With DFT-PBEsol, we obtain for ZrGeSi$_4$O$_{12}$ (C2) a unit cell volume of 510.3 Å³ and a number of formula units Z of 2.
With DFT-HSE06, we obtain for TiSn$_2$O$_4$ (P4$_2$/mbc) a unit cell volume (Z = 4) of 431.1 Å³ and a volume per atom of 15.40 Å³.
With rVV10, we obtain for Ge$_2$S$_3$ (C2/m) (remark: doubtful: it relaxed to a cell whose proportions differ from the given one's by over 8%) a cell volume (Z = 2) of 202.1 Å³.
Calculations on titanium(IV) sulfide (P$\bar{3}$m1) with r²SCAN+rVV10 yield a unit cell volume of 57.66 Å³, a number of formula units Z of 1 and a volume per atom of 19.22 Å³.
With DFT-r2SCAN, we obtain for Ag$_6$Ge$_4$Si$_4$BP$_{13}$ (I$\bar{4}$) a volume of the unit cell (Z = 2) of 1030 Å³.
With DFT-r2SCAN, we obtain for AgInSn2Se2S4 (I41/amd) a cell volume (80 atoms) of 1906 Å³.
With EAM (force field), we obtain for MgPt5Pd2 (I4/mmm) a unit cell volume of 243.2 Å³, a number of atoms in the cell of 16 and a volume per atom of 15.20 Å³.
Calculations on ZnGePSb (Cm) with DFT-PBEsol yield a unit cell volume (Z = 2) of 189.3 Å³.
Calculations on K$_4$OI$_2$ (I4/mmm) with DFT-PBE yield a unit cell volume of 509.4 Å³, a number of atoms in the cell of 14 and a volume per atom of 36.39 Å³.
Calculations on potassium barium orthophosphate (I$\bar{4}$) with DFT-PBE yield a volume of the unit cell of 261.8 Å³ and a number of atoms in the cell of 14.
Calculations on URbO$_3$Cl (P2$_1$/m) with DFT-r2SCAN yield a unit-cell volume of 254.9 Å³ and a number of formula units Z of 2.
Calculations on In2Sc5N7 (C2/m) with DFT-PBEsol yield a unit cell volume of 322.7 Å³, a number of atoms in the cell of 28 and a volume per atom of 11.52 Å³.
With DFT-PBEsol, we obtain for ordered Ga$_{0.5}$Al$_{0.5}$N (Cm) a unit cell volume of 261.9 Å³ and a number of atoms in the cell of 24.
With DFT-PBEsol, we obtain for AgPtEuGe$_2$ (I$\bar{4}$m2) (remark: not the ground state) a unit cell volume of 192.8 Å³ and a number of atoms in the cell of 10.
Calculations on RuY$_2$O$_5$ (C2/m) with r²SCAN+rVV10 yield a unit cell volume of 415.0 Å³ and a number of formula units Z of 4.
With DFT-PBE, we obtain for Ga$_2$YN$_3$ (Cm) a volume of the conventional unit cell of 337.0 Å³ and a number of atoms in the cell of 24.
Calculations on the neodymium indium germanide Nd2InGe2 (P4/mbm) with DFT-r2SCAN yield a conventional cell volume (10 atoms) of 247.6 Å³.
With PET-OMAD-S+D3(BJ) (machine-learned potential), we obtain for stannite copper magnesium tin selenide a unit cell volume (16 atoms) of 364.1 Å³ and a volume per atom of 22.76 Å³.
Calculations on Bi$_2$PdCs$_2$ (Cmcm) with DFT-r2SCAN yield a volume of the conventional unit cell (Z = 4) of 833.8 Å³ and a volume per atom of 41.69 Å³.
Calculations on Ta2W2Mo (I4mm) with PET-MAD-S 1.6 (machine-learned potential) yield a unit cell volume of 166.3 Å³ and a number of formula units Z of 2.
With DFT-r2SCAN, we obtain for Sc8CdAg3 (C2/m) a volume of the conventional unit cell of 534.7 Å³ and a number of formula units Z of 2.
With r²SCAN+rVV10, we obtain for Bi$_3$SbTe$_6$ (P2$_1$/m) a unit cell volume (Z = 2) of 711.8 Å³ and a volume per atom of 35.59 Å³.
Calculations on Nb2AsP (Cc) with DFT-PBEsol yield a cell volume V (32 atoms) of 522.4 Å³.
Calculations on EuK$_2$GeSe$_5$ (P2$_1$/c) with DFT (LDA) yield a cell volume V of 956.5 Å³ and a number of formula units Z of 4.